{"compound": "Ba2MoO4", "space_group": "I4/mmm, tetragonal", "method": "PBEsol+DMFT", "electronic specific-heat coefficient γ [mJ/(mol K²)]": 15.260}
{"compound": "Zr6RuTeSe", "space_group": "P-6, hexagonal", "method": "PBEsol+DMFT", "electronic specific-heat coefficient γ [mJ/(mol K²)]": 15.687}
{"compound": "Cr3Cu", "space_group": "Pm-3n, cubic", "method": "PBEsol+DMFT", "electronic specific-heat coefficient γ [mJ/(mol K²)]": 13.024}
{"compound": "PdNi4", "space_group": "C2/m, monoclinic", "system": "(100) facet, 7.2 Å film", "method": "PBEsol+DMFT", "electronic specific-heat coefficient γ [mJ/(mol K²)]": 163.00}
{"compound": "Ti3VFe4", "space_group": "P4/mmm, tetragonal", "system": "(110) facet, 4.1 Å film", "method": "PBEsol+DMFT", "remark": "doubtful: the k-mesh, or the interpolation on it, may be too coarse", "electronic specific-heat coefficient γ [mJ/(mol K²)]": 21.936}
{"compound": "VCo", "space_group": "Pm-3m, cubic", "method": "PBEsol+DMFT", "electronic specific-heat coefficient γ [mJ/(mol K²)]": 28.86}
{"compound": "LuCoC", "space_group": "P42/mmc, tetragonal", "method": "PBEsol+DMFT", "electronic specific-heat coefficient γ [mJ/(mol K²)]": 14.343}
{"compound": "NiTe", "space_group": "Cmcm, orthorhombic", "method": "PBEsol+DMFT", "electronic specific-heat coefficient γ [mJ/(mol K²)]": 3.364}
{"compound": "NbSi", "space_group": "Pnma", "method": "PBEsol+DMFT", "electronic specific-heat coefficient γ [mJ/(mol K²)]": 2.996}
{"compound": "Mn8N", "system": "(111) film, about 8 Å thick, with Fe for the outermost Mn", "method": "PBEsol+DMFT", "electronic specific-heat coefficient γ [mJ/(mol K²)]": 138.42}
{"compound": "CrRu4", "space_group": "I4/m, tetragonal", "method": "PBEsol+DMFT", "electronic specific-heat coefficient γ [mJ/(mol K²)]": 18.495}
{"compound": "RuIr3", "space_group": "Pm-3m, cubic", "method": "PBEsol+DMFT", "electronic specific-heat coefficient γ [mJ/(mol K²)]": 9.688}
{"compound": "CoNi3S4", "space_group": "P-43m, cubic", "method": "PBEsol+DMFT", "electronic specific-heat coefficient γ [mJ/(mol K²)]": 22.136}
{"compound": "Ni", "space_group": "Fm-3m", "method": "PBEsol+DMFT", "electronic specific-heat coefficient γ [mJ/(mol K²)]": 21.97, "experiment": "Sommerfeld coefficient 7.02 mJ/(mol K²) (low temperature, low-temperature heat capacity)"}
{"compound": "Pd3TeS4Se", "space_group": "R3, rhombohedral", "method": "PBEsol+DMFT", "electronic specific-heat coefficient γ [mJ/(mol K²)]": 9.036}
{"compound": "MgZrNi4", "space_group": "F-43m, cubic", "method": "PBEsol+DMFT", "electronic specific-heat coefficient γ [mJ/(mol K²)]": 8.904}
{"compound": "Fe6MnPdB4", "space_group": "Amm2, orthorhombic", "method": "PBEsol+DMFT", "electronic specific-heat coefficient γ [mJ/(mol K²)]": 161.8}
{"compound": "Co2NiCdN", "space_group": "P4/mmm, tetragonal", "method": "PBEsol+DMFT", "electronic specific-heat coefficient γ [mJ/(mol K²)]": 53.45}
{"compound": "CoCN2", "space_group": "P63/mmc", "method": "PBEsol+DMFT", "electronic specific-heat coefficient γ [mJ/(mol K²)]": 5.528}
{"compound": "Er4Co4B3C", "space_group": "Fmmm, orthorhombic", "method": "PBEsol+DMFT", "electronic specific-heat coefficient γ [mJ/(mol K²)]": 106.62}
{"compound": "NbGeO4", "space_group": "Cmmm", "system": "1 + 1 superlattice", "method": "PBEsol+DMFT", "electronic specific-heat coefficient γ [mJ/(mol K²)]": 5.214}
{"compound": "TaCo2Al", "space_group": "Fm-3m", "system": "-0.75% biaxial strain in the (001) plane", "method": "PBEsol+DMFT", "electronic specific-heat coefficient γ [mJ/(mol K²)]": 20.208}
{"compound": "VHf2S2Se4", "space_group": "C2, monoclinic", "method": "PBEsol+DMFT", "electronic specific-heat coefficient γ [mJ/(mol K²)]": 40.212}
{"compound": "V6Sn2O", "space_group": "P-3m1", "method": "PBEsol+DMFT", "electronic specific-heat coefficient γ [mJ/(mol K²)]": 17.370}
{"compound": "Ru2Pt3", "space_group": "R-3m, rhombohedral", "method": "PBEsol+DMFT", "electronic specific-heat coefficient γ [mJ/(mol K²)]": 13.450}
{"compound": "La2Co2ZnCd", "space_group": "P-3m1, trigonal", "system": "on the lattice of La2Pd2ZnCd", "method": "PBEsol+DMFT", "electronic specific-heat coefficient γ [mJ/(mol K²)]": 31.752}
{"compound": "VTa2Si2", "space_group": "P4/mbm", "method": "PBEsol+DMFT", "electronic specific-heat coefficient γ [mJ/(mol K²)]": 10.830}
{"compound": "Sc2Co3Al", "system": "slab cut parallel to the (10-10) plane, about 9 Å thick (on the ordered crystal's own axes), with Ir for the outermost Co", "method": "PBEsol+DMFT", "electronic specific-heat coefficient γ [mJ/(mol K²)]": 20.904}
{"compound": "V3As2", "space_group": "P4/m", "system": "-3% biaxial strain in the (110) plane", "method": "PBEsol+DMFT", "electronic specific-heat coefficient γ [mJ/(mol K²)]": 19.660}
{"compound": "BiNiO3", "space_group": "R3c", "method": "PBEsol+DMFT", "electronic specific-heat coefficient γ [mJ/(mol K²)]": 12.485}
{"compound": "Nb4SiCN2", "space_group": "Pmm2", "method": "PBEsol+DMFT", "electronic specific-heat coefficient γ [mJ/(mol K²)]": 7.456}
{"compound": "CaTiS3", "space_group": "Pm-3m, cubic", "method": "PBEsol+DMFT", "electronic specific-heat coefficient γ [mJ/(mol K²)]": 1.375}